{"compound": "cubic barium zirconate (100)/rhombohedral indium fluoride (112̄0) heterojunction", "method": "r²SCAN+rVV10 with HSE06 band edges", "band offset VBM(BaZrO₃) − VBM(InF₃) [eV]": 3.87, "band offset CBM(BaZrO₃) − CBM(InF₃) [eV]": 2.11}
{"compound": "AuZn3Ga", "space_group": "P21", "method": "r²SCAN", "DOS at the Fermi level [per eV per atom]": 0.26}
{"compound": "MgTiSn(PO₄)₃", "space_group": "R3c", "method": "r²SCAN+U", "pressure coefficient of the band gap dE_g/dP [meV/GPa]": 28.9, "theoretical band gap volume deformation potential [eV]": -3.71, "theoretical volume deformation potential of the minimum direct band gap [eV]": -3.72, "log-log slope of magnetic moment versus volume": 0.06, "bulk modulus −V(∂P/∂V) [GPa]": 128}
{"compound": "LiSr₂(CN₂)Br₃", "space_group": "Fd3̄m", "system": "nitrogen vacancy", "method": "r²SCAN with HSE06 band edges", "0–0 transition energy for hole capture starting from charge state 0 [eV]": 4.23, "lattice relaxation energy for hole capture by the 0 charge state [eV]": 1.27, "mean phonon energy of the q → q + 1 hole-capture transition with q = 0 [meV]": 110, "classical barrier for nonradiative hole capture in charge state 0 [eV]": 1.73, "PL peak position for radiative hole capture by the 0 charge state [eV]": 2.96, "300 K emission peak width (FWHM) for capture of a VBM hole by the 0 charge state [eV]": 0.89}
{"compound": "CaMgPt₂Al", "space_group": "I4̄m2", "method": "HSE", "lowest zone-centre optic mode frequency (negative when imaginary) [cm-1]": 95.49}
{"compound": "diamond cubic Si", "space_group": "Fd-3m", "method": "r²SCAN", "shear elastic modulus [GPa]": 68.5, "elastic modulus [GPa]": 166, "Poisson coefficient": 0.21, "ρ [g cm⁻³]": 2.31, "bulk modulus −V(∂P/∂V) [GPa]": 96.9, "A^U": 0.22, "measured": "shear modulus = 64.1 GPa, Young's modulus = 163 GPa, Poisson's ratio = 0.22 (diamond, single crystal), density = 2328 kg/m³ (300 K, n-type), bulk modulus = 98 GPa (cubic diamond, 298 K)"}
{"compound": "BaY₄Ge₃Si₂O₁₇", "space_group": "P1̄", "method": "derived from first-order quasi-harmonic phonons in HSE06 (with r²SCAN's k-mesh correction)", "HSE06 mismatch in average coefficient of linear thermal expansion over 300–1000 K against a target of 5 × 10⁻⁶/K [10⁻⁶/K]": 0.1}
{"compound": "Ba₁₄Rh₃Au₆", "space_group": "Cm", "method": "r²SCAN", "partial DOS of Ba 5d states at EF per eV and Ba atom": 0.69, "partial DOS of Rh 4d states at EF per eV and Rh atom": 0.16, "partial DOS of Au 5d states at EF per eV and Au atom": 0.027}
{"compound": "Fr5KBr6", "space_group": "C2/m", "method": "r²SCAN+rVV10", "potassium electric field gradient (Vzz) [×10²¹ V/m²]": 0.22, "EFG asymmetry (K)": 0.19, "K quadrupolar coupling constant CQ (absolute value) [MHz]": 0.326, "highest NQR transition frequency for K [MHz]": 0.164}
{"compound": "Co2FeAl", "space_group": "Fm-3m", "method": "r²SCAN", "bulk elastic modulus [GPa]": 205}
{"compound": "RaGa₂Br₈", "space_group": "C2/m", "method": "r²SCAN+rVV10", "me* (DOS) [m_0]": 0.39, "300 K effective density of conduction-band states NC [cm⁻³]": 6.1e+18, "CB1–CB2 separation [eV]": 0.56, "mh [m_0]": 1.8, "density of states effective mass of holes [m_0]": 3.0, "Nv at room temperature [cm⁻³]": 1.3e+20}
{"compound": "Na₃GdCl₆", "space_group": "R3", "method": "r²SCAN+rVV10", "ΔE_hull [meV/atom]": 15, "cohesive energy per atom [eV/atom]": 3.91, "ρ [g cm⁻³]": 2.84}
{"compound": "Sr7Ir4O15", "space_group": "P21", "method": "r²SCAN", "closest Ir–O contact distance [Å]": 1.95, "closest Sr–O contact distance [Å]": 2.41}
{"compound": "Sn₂HfTe₆", "space_group": "C2/m", "method": "rev-vdW-DF2", "lowest zone-centre optic mode frequency (negative when imaginary) [cm-1]": 24.19}
{"compound": "4H-silicon carbide", "system": "boron–beryllium complex (B_{C}–Be_{Si})", "method": "HSE", "remark": "B_C–Be_Si(+2) can rearrange into a lower defect; B_C–Be_Si(+2) has rearranged away from the named sites; B_C–Be_Si can rearrange into a lower defect", "net spin moment at charge +2 [Bohr magnetons]": 1}
{"compound": "TiSi₄TaC₆", "space_group": "P3m1", "system": "+2.4% biaxial strain in the (10-10) plane", "method": "GGA-PBEsol", "remark": "doubtful", "electron-phonon coupling constant λ": 0.569, "electron mean free path λ (300 K) [nm]": 3.009}
{"compound": "K₂BiF₆", "space_group": "P3̄m1", "method": "HSE", "formation energy [eV/atom]": -2.43}
{"compound": "vanadium dioxide (VO₂)", "space_group": "I4₁/a", "system": "on the lattice of NbO2", "method": "GGA-PBEsol", "magnetization M [μ_B/atom]": 0.33}
{"compound": "rock salt ytterbium monosulfide", "space_group": "Fm3̄m", "method": "GGA-PBE", "isotropic modulus of rigidity [GPa]": 50.1, "Young's modulus (isotropic average) [GPa]": 118, "isotropic Poisson ratio ν": 0.179, "elastic tensor component C11 [GPa]": 161, "elastic tensor component C12 [GPa]": 11.6, "elastic tensor component C13 [GPa]": 11.6}
{"compound": "KCaCuCl₄", "space_group": "P2₁/m", "method": "HSE", "theoretical band gap [eV]": 4.48}
{"compound": "Sc₄Pd₂NiZn", "space_group": "R3̄m", "system": "neutral nickel vacancy, 32-atom cell", "method": "HSE", "density of states within about 0.4 eV of the Fermi energy [states/eV per atom]": 0.555}
{"compound": "Au₂Cu₃", "space_group": "I4/mmm", "method": "r²SCAN", "lowest zone-centre optic mode frequency (negative when imaginary) [cm-1]": 78.90}
{"compound": "RhIn₂", "space_group": "Cmc2₁", "method": "HSE", "bulk elastic modulus [GPa]": 96}
{"compound": "GaB", "space_group": "P3̄", "system": "no spin", "method": "r²SCAN", "cell volume per atom [Å³/atom]": 12.4}